Calculated properties

Within DFT-r2SCAN, Ti2Sc2O7 in Fd-3m, no. 227 is found to have a unit cell volume (Z = 8) of 940.7 Å³.